| Crystal | Symmetry | Case | Functional | Remark | Result |
|---|---|---|---|---|---|
| strontium gold gallium germanide Sr2Au4GaGe3 | P-4m2, #115 | - | r2SCAN | metallic, and in good metals electrons carry most of the heat | ratio of bulk modulus to shear modulus 2.82; speed of sound (longitudinal) 3.49 km s⁻¹; shear sound velocity 1.71 km s⁻¹; average elastic wave velocity vm 1.92 km s⁻¹; Debye temperature (ΘD) 206 K; minimum lattice thermal conductivity κ_min 0.50 W/(m·K) |
| Al5Sb3Te3 | Pmm2, #25 | - | HSE06 with spin-orbit coupling | - | HSE06 direct–fundamental gap difference including SOC 0.07 eV; SOC-induced band gap narrowing (HSE06) 0.06 eV |
| ordered LaPt2Ga1.5Al0.5 | P-4m2, #115 | V_Pt^0 (site 2 of 3), 30-atom cell, μi = μi(pure element) | r2SCAN+rVV10 | - | E_f 1.77 eV |
| Zn3Fe2O7 | Cmc21 | - | r2SCAN | - | paramagnetic Curie–Weiss temperature -236 K |
| Sr2CrWO6 | I4/mmm | - | r2SCAN+U | - | mass density 6.92 g/cc |
| Rb2UO2F4 | C2/m | - | r2SCAN | - | avg. Bader vol. (Rb) 25.3 Å^3; avg. Bader vol. (U) 14.7 Å^3; avg. Bader vol. (O) 16.9 Å^3; avg. Bader vol. (F) 16.0 Å^3 |
| Sc6Al2CN | Fm-3m | - | r2SCAN | metallic, and in good metals electrons carry most of the heat | electronic part of the thermal conductivity at 300 K derived from the electrical resistivity via the W–F law 34 W/(m·K); ratio of bulk modulus to shear modulus 1.20; speed of sound (longitudinal) 8.45 km s⁻¹; shear sound velocity 5.31 km s⁻¹; average elastic wave velocity vm 5.85 km s⁻¹; Debye temperature (ΘD) 669 K; minimum lattice thermal conductivity κ_min 1.6 W/(m·K) |
| BiSn2SbTe5 | Cm, #8 | (0 1 0) surface plane, 12.4 Å slab | HSE06 | - | calculated bandgap energy 0.99 eV |
| CdI2-type VTe2 | - | [1-100]–[11-20] shear strain: +2.25% | r2SCAN | - | magnetic moment per atom 0.43 μB per atom |
| In12Ga6Ge | R-3 | - | r2SCAN | - | electronic DOS at the Fermi energy 0.40 per eV per atom |
| Ag8OF6 | R-3, #148 | - | HSE06 | - | calculated bandgap energy 0.72 eV |
| BaSi2-type BaGe2 | - | Al_Ge, growth environment most conducive to this defect, lattice site 4c (0.42, 0.25, 0.59) | r2SCAN with HSE06 band edges | - | formation energy in the 0 charge state with the Fermi level at the valence band maximum 1.16 eV; formation energy in the -1 charge state with the Fermi level at the valence band maximum 1.38 eV |